Within r2SCAN, AgZn₆Ga₈ (R3̄) is found to have a 4p orbital population per Ga atom (occupied states) of 2.4 and an EF-referenced center of mass of the occupied Ga 4p partial DOS of -3.77 eV.
PtIrNi₂Si₂ (P3m1) was studied in r2SCAN, where its theoretical electronic band gap equals 0.00 eV.
the Cd₀.₃₁₂₅Hg₀.₆₈₇₅Te–Mg₀.₁₈₇₅Cd₀.₈₁₂₅Te heterointerface, coherently strained to (001)-oriented CdTe was studied in HSE06+SOC, where its Ec(second layer) - Ec(first layer) equals 0.999 eV, its Ev(first layer) - Ev(second layer) equals 0.451 eV, its theoretical bandgap of the first layer equals 0.105 eV and its theoretical bandgap of the second layer equals 1.55 eV.
Within r2SCAN, Sc₄Sb₃Se (Pmm2) is found to have a lowest zone-centre optic mode frequency (negative when imaginary) of 78.90 cm-1.
tungsten bronze-type K₂CeTa₅O₁₅ was studied in r²SCAN+U shifted to the HSE06 gap, where its refractive index at 589 nm (E ⊥ c) equals 2.08 and its c-axis refractive index at 589 nm equals 2.10.
Within EV93, the (010) surface of CsCNSe (Pnma) (15.9 Å film) is found to have a valence band maximum below the vacuum level of 4.73 eV.
Within r2SCAN, CoPtAl₂ (P4/mmm) is found to have an average partial charge on cobalt by Bader partitioning of -1.87 e, an average partial charge on platinum by Bader partitioning of -2.17 e and an average partial charge on aluminum by Bader partitioning of 2.02 e.
Ca₆VO₈ (Fm3̄m) was studied in SCAN+rVV10, where its magnetization M equals 0.07 μB per atom.
TaMoSi₃C₅ (P3m1) was studied in WC (remark: doubtful: the average over energy may be far from the value at the Fermi level itself, and can even change the other way), where its D(E) averaged from about 0.2 eV below to about 0.2 eV above EF equals 0.317 states/eV per atom.
PbMg₃SeTe₃ (Pmm2) was studied in PBEsol, where its CBM effective mass equals 0.46 mₑ.
BaAgCuF₆ (P312) was studied in r2SCAN, where its magnetic moment on the silver atom equals 0.16 μB, its magnetic moment on the copper atom equals 1.15 μB and its magnetic moment on the fluorine atom equals 0.11 μB.
In the lab, NiS (P63/mmc) shows a bulk modulus of 156 GPa (NiAs type, isothermal, powder XRD). Within r2SCAN, alpha-NiS (P63/mmc) is found to have a K0 of 113 GPa.